We ran r²SCAN on Fe3Co5 (I4mm) and found that its magnetic moment per atom is 2.2 μB/atom.
We ran r²SCAN on Sc6CoCu5 (Immm) and found that its magnetic moment per atom is 0.0 μB/atom.
We ran r²SCAN on MoO(PO4) (P4/n) and found that its magnetic moment per atom is 0.0 μB/atom.
When Mg4TaN4 (P-1) is calculated with r²SCAN, the magnetic moment per atom is 0.0 μB/atom.
When BaSrGa2Se5 (C2/c) is calculated with r²SCAN, the magnetic moment per atom is 0.0 μB/atom.
We ran r²SCAN on Sr7In3O2 (Cmmm) and found that its magnetic moment per atom is 0.0 μB/atom.
When BiSbTe4 (P3m1) is calculated with r²SCAN, the magnetic moment per atom is 0.0 μB/atom.
We ran r2SCAN+U on NaTi2Cl6 (C2/m) and found that its magnetic moment per atom is 0.3 μB/atom.